{"compound": "NaSrYWO6", "space_group": "F-43m", "method": "DFT (r2SCAN)", "ρ [g/cc]": 5.70, "energy relative to competing phases [meV per atom]": 71, "cohesive energy per atom [eV/atom]": 6.10}
{"compound": "SnRuTe(010) surface", "space_group": "P2₁/c", "system": "outermost layer Sn, subsurface Te, from the bulk band edges", "method": "DFT (r2SCAN)", "surface ionisation energy [eV]": 5.05}
{"compound": "Cu2AuBr8", "space_group": "C2/m", "method": "r²SCAN+U+rVV10", "energy above the convex hull [meV per atom]": 111, "ρ [g/cc]": 4.85, "heat of formation with spin-orbit effects included [eV/atom]": -0.198}
{"compound": "CsAs2Se3", "space_group": "Pnma", "system": "I on Se's site, site 4c at 0.09 0.25 0.59", "method": "DD-RSH-CAM", "donor level (1+/0) above Ev [eV]": 1.52, "donor ionization energy (1+/0) [eV]": 0.83, "acceptor ionization energy (0/1-) [eV]": 1.58, "acceptor level (0/1-) below Ec [eV]": 0.77}
{"compound": "ZrTi₂N₄(130) surface", "space_group": "Cmcm", "method": "DFT (r2SCAN)", "E_surf [J/m²]": 1.58}
{"compound": "C₁₆H₁₂CdN₁₀S₂", "space_group": "P-1", "method": "r²SCAN+rVV10", "splitting of the top two valence bands [eV]": 0.09}
{"compound": "ScPuCl6", "space_group": "C2/m", "method": "r²SCAN+rVV10", "formation enthalpy [eV/atom]": -2.44}
{"compound": "Rb₂CdPH", "space_group": "P2₁/m", "method": "r²SCAN+rVV10", "electron effective mass me* along the b direction [m_e]": 0.32, "me* at 5° from a [m_e]": 0.46, "electron effective mass at 5° from the normal to the ab plane [m_e]": 0.49}